Pt4YSrSi4 [P4mm]
functional: DFT (r2SCAN)
energy above hull: 15 meV/atom
cohesive energy: 5.80 eV/atom
states at Fermi level: 0.41 per eV per atom
unenhanced Sommerfeld coefficient: 9.7 mJ/(mol K²)
density: 10.01 g/cm³
formation energy with spin-orbit coupling: -1.059 eV/atom